{"formula": "rhombohedral NiVNb", "sg": "R-3m, #166", "xc": "r2SCAN", "remark": "the magnetic order is undecided", "largest site-resolved magnetic moment [μB]": 0.42, "magnetization [T]": 0.15, "abs((N_↑ − N_↓)/(N_↑ + N_↓)) at EF [%]": 4, "ferromagnetic stabilization energy relative to the lowest competing magnetic order [meV per magnetic atom]": 1}
{"formula": "GdC4", "sg": "C2/m", "xc": "r2SCAN", "largest site-resolved magnetic moment [μB]": 6.90, "ferromagnetic stabilization energy relative to the lowest competing magnetic order [meV per magnetic atom]": -20}
{"formula": "tetragonal Mn3LiO4", "sg": "P-4m2, #115", "xc": "r2SCAN", "largest site-resolved magnetic moment [μB]": 3.88, "magnetization [T]": 0.00, "abs((N_↑ − N_↓)/(N_↑ + N_↓)) at EF [%]": 0.0, "ferromagnetic stabilization energy relative to the lowest competing magnetic order [meV per magnetic atom]": -76}
{"formula": "herbertsmithite (Cu3ZnO6H6Cl2)", "xc": "r2SCAN", "remark": "the magnetic order is undecided", "largest site-resolved magnetic moment [μB]": 0.68, "magnetization [T]": 0.00, "ferromagnetic stabilization energy relative to the lowest competing magnetic order [meV per magnetic atom]": -26}
{"formula": "NdMnNiGe2", "sg": "I-4m2", "xc": "r2SCAN", "remark": "4f moments left out", "largest site-resolved magnetic moment [μB]": 3.61, "magnetization [T]": 0.55, "abs((N_↑ − N_↓)/(N_↑ + N_↓)) at EF [%]": 8, "ferromagnetic stabilization energy relative to the lowest competing magnetic order [meV per magnetic atom]": 74}
{"formula": "A15 Ti3Ir", "sg": "Pm-3n", "xc": "r2SCAN", "largest site-resolved magnetic moment [μB]": 0.34, "magnetization [T]": 0.07, "abs((N_↑ − N_↓)/(N_↑ + N_↓)) at EF [%]": 1, "ferromagnetic stabilization energy relative to the lowest competing magnetic order [meV per magnetic atom]": -4}
{"formula": "Sr2Mn2PdSb4", "sg": "P4mm", "xc": "r2SCAN", "largest site-resolved magnetic moment [μB]": 4.14, "magnetization [T]": 0.00, "abs((N_↑ − N_↓)/(N_↑ + N_↓)) at EF [%]": 0.0, "ferromagnetic stabilization energy relative to the lowest competing magnetic order [meV per magnetic atom]": -235.9}
{"formula": "triclinic WVMn2O6", "sg": "P1, #1", "xc": "r2SCAN+U", "largest site-resolved magnetic moment [μB]": 4.13, "magnetization [T]": 0.74, "ferromagnetic stabilization energy relative to the lowest competing magnetic order [meV per magnetic atom]": -32}